Calculated properties

1. CoSnCl5F (space group P1): LDA (remark: another spin order may be lower) net magnetic moment per formula unit 3.00 μB
2. Cu2NiIn (space group Fm-3m): r²SCAN net moment 0.00 μB per formula unit
3. TiTaSb (space group I4/mmm): r²SCAN total magnetic moment 0.00 μB/formula unit
4. Ti3NiRu2 (space group P4/mmm): r²SCAN magnetic moment 0.00 μB/formula unit
5. KCuTiSe3 (space group Cmcm): r²SCAN net moment per formula unit 0.00 μB
6. Fe14CoGa (space group Cmmm): r²SCAN magnetic moment per formula unit 38.48 μB
7. AgCuAl2O4 (space group P-6m2): r2SCAN+rVV10 total magnetic moment 0.00 μB/formula unit
8. Li3Ge2 (space group P4/mbm): GGA-PBEsol magnetic moment per formula unit 0.00 μB
9. 1T-manganese ditelluride: r2SCAN+rVV10 net moment 3.16 μB/formula unit
10. Co3Ni2Cu2 (space group R3m): r²SCAN (remark: another spin order may be lower) total spin moment 6.75 μB/formula unit
11. TiO(NO3)2 (space group P31): r2SCAN+U+rVV10 net moment per formula unit 0.00 μB
12. MnCo2Ir2ZnGa2 (space group P4mm): rVV10 (remark: another spin order may be lower) magnetic moment per formula unit 4.03 μB